DFT results

Compound & Space group & Theory & Remark & Result \\
\hline
Ba3 Cr5 O15 Sr2 & Cmmm & PBE+U & - & conventional cell volume 611.5 Å³; number of atoms in the cell 50 \\
Cl6 Cs4 Sr1 & R3̄c & r2SCAN+rVV10 & - & conventional cell volume (hexagonal axes, 66 atoms) 2458 Å³ \\
Ag2 Cs1 O8 P2 Sc1 & P3̄m1 & r2SCAN+D3(BJ)-ATM & - & conventional cell volume 190.5 Å³; number of atoms in the cell 14 \\
S2 Si1 & Ibam & HSE06 & - & conventional cell volume (Z = 12) 901.5 Å³ \\
Ca1 Pt4 Sn2 Y1 & P6̄m2 & PBEsol & - & conventional cell volume (8 atoms) 158.8 Å³ \\
Hf2 Nb1 O8 Ti1 & P4̄m2 & PBEsol & - & conventional cell volume (Z = 1) 124.8 Å³ \\
Os2 Sc1 Ta1 & Fm3̄m & r²SCAN & - & conventional cell volume (Z = 4) 256.8 Å³ \\
Ba2 S3 & I4₁md & SevenNet-0+D3(BJ) (machine-learned potential) & - & conventional cell volume (20 atoms) 569.4 Å³ \\
Co1 Fe4 Ir7 & Cmmm & PET-OMat-S (machine-learned potential) & not the ground state & conventional cell volume (Z = 2) 319.8 Å³ \\
Ga1 Hf1 Ni1 & I4mm & MACE-MPA-0 (machine-learned potential) & - & conventional cell volume 93.07 Å³; number of formula units Z 2 \\
SnGeS2SeTe & P1 & rev-vdW-DF2 & - & conventional cell volume (12 atoms) 299.4 Å³ \\
C1 Ca1 Li2 & P6/mmm & r²SCAN & - & conventional cell volume (Z = 1) 67.92 Å³ \\